Computed values

- PbCr2VO6 (Cmc21, #36), temperature: 300: Boltzmann equation in PET-OMat, on a structure that the potential relaxed and DFT didn't κC/(κP + κC) at 300 K (phonon BTE, ML potential) 11.21 %, 4-phonon scattering normalised by total scattering for heat-transporting modes at 300 K (phonon Boltzmann equation, MLFF) 7.9 %, Λ50 at 300 K (phonon BTE, MLIP) 7.1 nm, κL along a at 300 K (MLIP, BTE) 5.61 W/(m K), lattice thermal conductivity along the b axis at 300 K from the Boltzmann transport equation with a machine-learning potential 5.36 W/(m K), c-axis lattice thermal conductivity at 300 K from the Boltzmann transport equation with a machine-learned potential 1.18 W/(m K)
- TlBiTeS (R3m, #160), temperature: 300: Boltzmann equation in PET-MAD, on a structure that the potential relaxed and DFT didn't κC/(κP + κC) at 300 K (phonon BTE, ML potential) 16.12 %, 4-phonon scattering normalised by total scattering for heat-transporting modes at 300 K (phonon Boltzmann equation, MLFF) 17.1 %, Λ50 at 300 K (phonon BTE, MLIP) 6.5 nm, κL along a at 300 K (MLIP, BTE) 0.94 W/(m K), lattice thermal conductivity along the b axis at 300 K from the Boltzmann transport equation with a machine-learning potential 0.94 W/(m K), c-axis lattice thermal conductivity at 300 K from the Boltzmann transport equation with a machine-learned potential 0.57 W/(m K)